DFT-r2SCAN gives VAu3 (Pm-3m) (remark: other calculations of this phase find no net moment) a magnetic moment per formula unit of 3.56 μB.
vdW-DF3-opt2 gives CrAs (Pnma) (remark: in its own antiferromagnetic order) a magnetic moment per formula unit of 0.00 μB.
r2SCAN+rVV10 predicts that Hf3Ni3Bi3Sb (R3c) has a magnetic moment per formula unit of 0.00 μB.
DFT-r2SCAN gives InSn3 (I4/mmm) a magnetic moment per formula unit of 0.00 μB.
OFR2 gives HfIrCoGa (F-43m) (remark: other calculations of this phase find no net moment) a magnetic moment per formula unit of 1.01 μB.
DFT-r2SCAN predicts that CrCoIrPdPtZn3 (P-4m2) has a magnetic moment per formula unit of 0.00 μB.
DFT-PBE predicts that tetragonal Mo5Si3 (I4/mcm) has a magnetic moment per formula unit of 0.00 μB.
r2SCAN+U gives TlGa2NpBr6 (P21/c) a magnetic moment per formula unit of 4.0 μB.